Simulation summary

In4BaAs2 in C2/m, no. 12 by PET-OMAD-S (machine-learned potential) → unit-cell volume 382.7 Å³, number of atoms in the cell 14
Pb2OPo in P4/nmm, no. 129 by PET-MAD-S 1.6 (machine-learned potential) → unit cell volume (8 atoms) 229.2 Å³, volume per atom 28.65 Å³
W3VS8 in Pmm2 by GFN1-xTB (tight binding) → unit cell volume 198.3 Å³, number of atoms in the cell 12
Ru3NiSi8 in Pm-3m, no. 221 by PET-OMat-S (machine-learned potential) → unit cell volume 177.9 Å³, number of atoms in the cell 12
Pd2Ti2GeSi in R3m, no. 160 by SevenNet-l3i5 (machine-learned potential) → volume of the unit cell (hexagonal axes) 624.2 Å³, number of formula units Z 6
Al4CuAg2Pt in P3m1, no. 156 by SevenNet-0 (machine-learned potential) → cell volume V (Z = 1) 129.9 Å³
bct tin in I4/mmm, no. 139 by LDA → cell volume V 51.31 Å³, number of atoms in the cell 2, volume per atom 25.66 Å³
SnAgSc in Amm2, no. 38 by r2SCAN → cell volume V 125.4 Å³, number of formula units Z 2
Ni12CsN4 in P4/mmm, no. 123 by r2SCAN → cell volume V (17 atoms) 255.3 Å³
Ba3Sr2Ti5O15 in C2/m by MS2 → unit-cell volume 618.5 Å³, number of atoms in the cell 50, volume per atom 12.37 Å³
MgNa2Se2 in Ibam, no. 72 by PBEsol+D3(BJ) → cell volume (Z = 4) 472.0 Å³, volume per atom 23.60 Å³
WGeSi in Cmcm by PBE → volume of the unit cell 174.7 Å³, number of atoms in the cell 12, volume per atom 14.56 Å³
Sn2MnZnO6 in R3, no. 146 by HSE06 → cell volume V (hexagonal axes, 30 atoms) 351.9 Å³
ordered Sn0.125Si0.875 in P-4m2, no. 115 by PBEsol → cell volume 172.8 Å³, number of atoms in the cell 8
IrRhGe4 in I41/amd by r2SCAN → unit cell volume (24 atoms) 411.2 Å³, volume per atom 17.13 Å³
calcium peroxide in Pnnm, no. 58 by r2SCAN → unit cell volume (Z = 2) 74.40 Å³
magnesium germanium phosphide in I-42d, no. 122 by PBE → conventional cell volume (Z = 4) 360.8 Å³
indium(III) sulfide in I41md, no. 109 by r²SCAN+rVV10 → volume of the conventional unit cell (20 atoms) 596.4 Å³, volume per atom 29.82 Å³
C40 tantalum digermanide by r2SCAN → cell volume (Z = 3) 144.3 Å³, volume per atom 16.03 Å³
SbPbS2 in P63/mmc, no. 194 by PET-OMAD-S (machine-learned potential) → cell volume V (Z = 2) 209.7 Å³, volume per atom 26.21 Å³
V2Cr3O10 in Cm, no. 8 by r²SCAN+U → volume of the unit cell (Z = 4) 586.8 Å³
SnZrSrBaO6 in P4/nmm, no. 129 by PBEsol → volume of the unit cell (20 atoms) 279.7 Å³
SnCdPb2Te4 in P2/m, no. 10 by PBEsol → volume of the unit cell (Z = 1) 249.1 Å³
AgCuLu2Ba2S6 in Amm2, no. 38 by PET-MAD-S 1.6+D3(BJ) (machine-learned potential) → unit-cell volume 540.8 Å³, number of atoms in the cell 24
LaBa4AsS4 in I4/m, no. 87 by r²SCAN+rVV10 → unit cell volume (Z = 2) 639.4 Å³, volume per atom 31.97 Å³
oldhamite (calcium sulfide) by PET-OMAD-S (machine-learned potential) → unit cell volume 178.7 Å³, number of atoms in the cell 8, volume per atom 22.34 Å³
Hg2Zn5S6Se in Imm2, no. 44 by PBEsol → unit-cell volume 595.2 Å³, number of atoms in the cell 28, volume per atom 21.26 Å³
osmium monoboride in I41md, no. 109 by BEEF-vdW → volume of the unit cell (8 atoms) 84.39 Å³
Al2CuAg in P-6m2, no. 187 by PET-MAD-S 1.6 (machine-learned potential) → cell volume V 59.92 Å³, number of atoms in the cell 4
CdNiPt4 in P4/mmm, no. 123 by MACE-MPA-0 (machine-learned potential) → cell volume 92.92 Å³, number of atoms in the cell 6, volume per atom 15.49 Å³
Sr2Cd4AlInSi2 in C2 by OFR2 → unit cell volume 466.4 Å³, number of formula units Z 2
TiMoCo2 in Cmmm by r2SCAN → unit cell volume 101.7 Å³, number of atoms in the cell 8